DFT results

When GeBi₂Sb₂S₇ [P3m1, trigonal] is calculated with rev-vdW-DF2, the cell volume (12 atoms) is 291.3 Å³.

We ran r2SCAN on Ga₃Pt₄Ba₂Ge [P-4m2, tetragonal] and found that its cell volume is 209.7 Å³, its number of formula units Z is 1 and its volume per atom is 20.97 Å³.

When PdTe2I6 [P-1] is calculated with r²SCAN+rVV10, the cell volume (9 atoms) is 349.9 Å³.

We ran PBEsol on VTi₂C₂ [R-3m, rhombohedral] and found that its cell volume (hexagonal axes) is 166.6 Å³ and its number of atoms in the cell is 15.

We ran LDA on AlB2-type ZrB₂ and found that its cell volume (Z = 1) is 29.64 Å³.

We ran MACE-MPA-0 (machine-learned potential) on MgRbSbI₆ [P312, trigonal] and found that its cell volume (Z = 1) is 437.4 Å³.

We ran r2SCAN on MoNbB [Cmcm, orthorhombic] and found that its cell volume is 154.4 Å³ and its number of formula units Z is 4.

When OsCrBaO₆ [P312, trigonal] is calculated with r2SCAN, the cell volume is 130.3 Å³ and the number of atoms in the cell is 9.

We ran PBEsol on MnCo [Pm-3m, cubic] and found that its cell volume (Z = 1) is 22.17 Å³.

We ran PBEsol on Cd₂Pd₂Ba₃ [Immm, orthorhombic] and found that its cell volume is 430.1 Å³ and its number of formula units Z is 2.

We ran PBEsol on Mg₂KCsAs₂ [P4mm, tetragonal] and found that its cell volume is 172.3 Å³ and its number of atoms in the cell is 6.

We ran HSE06 on In₂ZnAg [R-3m, rhombohedral] and found that its cell volume (hexagonal axes, 12 atoms) is 251.3 Å³ and its volume per atom is 20.95 Å³.

We ran r²SCAN+rVV10 on Bi₂Sr₂Ra [C2/c, monoclinic] and found that its cell volume is 973.2 Å³, its number of atoms in the cell is 20 and its volume per atom is 48.66 Å³.

We ran MACE-MPA-0 (machine-learned potential) on SnHfSr₂O₆ [C2/m, monoclinic] and found that its cell volume (20 atoms) is 275.4 Å³ and its volume per atom is 13.77 Å³.

We ran LDA on In4AlGaP4As2 [C222] and found that its cell volume is 574.2 Å³, its number of formula units Z is 2 and its volume per atom is 23.93 Å³.

We ran SevenNet-l3i5 (machine-learned potential) on Nb2Pd4InGa [Pmmm] and found that its cell volume is 133.3 Å³ and its number of formula units Z is 1.